DFT results

| Crystal | Space group | Case | Functional | Remark | Result |
|---|---|---|---|---|---|
| FeGeMoO6 | P4_2nm, #102 | - | r2SCAN | - | ⟨μ_spin(Fe)⟩ including induced moments 4.69 μ_B; ⟨μ_spin(Mo)⟩ including induced moments 0.76 μ_B |
| Au3Sb2 | P-3m1 | - | r2SCAN | - | CIELAB lightness L* 90; CIELAB a* (+ red, − green) 0.00; CIE 1976 b* coordinate 1; C* (CIELAB color) 1 |
| Ni5Pd3Ag2 | C2, #5 | - | PBEsol+SOC | - | magnetic moment per atom 0.37 μB per atom |
| Pd4Au5Ga | C2/m, #12 | - | r2SCAN | - | ρλ along the worst axis 16.4 ×10⁻¹⁶ Ω m² |
| Os2Sb2TeS | P-1, #2 | - | HSE06 | - | heat of formation -0.27 eV per atom |
| RbLiMoO4 | P31c | - | RS-DDH | - | calculated E_gap 8.04 eV |
| YNiAl | P-62m, #189 | - | r2SCAN+D3 | - | average volume per atom 17.8 Å3/atom |
| Sr2CuO2I | R-3m, #166 | - | r2SCAN | - | heat of formation -2.21 eV per atom |
| Hf2Co2In | - | (100) film, about 7 Å thick (on the ordered crystal's own axes), with Mn for the outermost Co | HSE06 | - | calculated E_gap 0.00 eV |
| KSnAsS5 | Pbam, #55 | - | r2SCAN+rVV10 | - | heat of formation -0.61 eV per atom |
| Cs2ScGaTe4 | Fddd, #70 | - | r2SCAN+rVV10 | - | heat of formation -1.12 eV per atom |
| MgCdSn2Bi4 | I-4, #82 | - | r2SCAN | - | N(E) within ~0.2 eV of E_F 0.028 states/eV per atom |
| CmIrH6 | R-3m, #166 | - | r2SCAN | - | conduction-band effective mass 1.60 m_0 |
| K3Na2AlGe2S8 | P1, #1 | - | HSE06 | - | calculated minimum direct energy gap 3.88 eV |
| Rb2TiF6 | P63mc | - | HSE06 | - | calculated E_gap 7.26 eV |
| La3Ag2Al | P4/mmm | - | r2SCAN | - | absorptive part of the interband relative permittivity at 0.5 eV 54; absorptive part of the interband relative permittivity at 0.75 eV 41; absorptive part of the interband relative permittivity at 1 eV 34; absorptive part of the interband relative permittivity at 1.25 eV 32; absorptive part of the interband relative permittivity at 1.5 eV 30; absorptive part of the interband relative permittivity at 2 eV 16 |
| Li2CdO2 | P-3m1, #164 | - | r2SCAN | - | splitting of the top two valence bands 0.00 eV |
| SrMoFe | Cmcm, #63 | - | r2SCAN | - | site magnetic moment (max.) 2.90 μ_B; magnetic polarization J 0.00 T; absolute spin polarisation at the Fermi level 0.00 %; FM stabilisation energy against the most favourable competing order -7 meV per magnetic atom |
| Rb2KCd2Cl7 | I4/mmm, #139 | - | r2SCAN+rVV10 | - | hull distance 34 meV per atom; cohesive energy 3.08 eV per atom; density ρ 3.24 g/cm3 |
| sodalite (Na4Al3Si3O12Cl) | - | T = 300 K | r2SCAN | - | cubic-to-harmonic force ratio in percent at classical thermal displacements 14; percentage contribution of four-phonon processes to the scattering of heat-carrying phonons 17; off-diagonal contribution to lattice thermal conductivity in percent 14 |
| Mn2Si | P-62m | - | r2SCAN | - | magnetic polarization J 1.79 T; Fermi-level spin polarization -35 % |
| PaVO5 | C2/c, #15 | - | r2SCAN shifted to the HSE06 gap | - | threshold energy for direct absorption of 1 per micrometer 4.59 eV; calculated offset of the absorption onset above the band gap 0.16 eV; threshold energy for direct absorption of 10 per micrometer 4.84 eV; linear absorption coefficient (direct transitions, 589 nm) 0.00 per μm; maximum theoretical PV efficiency for a 0.5-micrometer-thick absorber (direct absorption only) 0.0 % |
| cubic LuPd(110) on tetragonal dysprosium oxytelluride (103) | - | - | r2SCAN+rVV10 with HSE06 band edges | this method failed a lab check: a barrier's change between two metals on one substrate; 4f levels left out | electron barrier height 0.18 eV; hole barrier height 1.48 eV |
| Sr2MnFeO6 | Fm-3m, #225 | - | r2SCAN+U | - | Re(ε) at 633 nm 3.8; imaginary part of the dielectric constant at a wavelength of 633 nm 1.2 |